Calculations on AsGd2O8V [I-4m2] with DFT-r2SCAN yield a hole mass (in the ab plane) of 3.3 m_e and a hole mass (along c) of 7.7 m_e.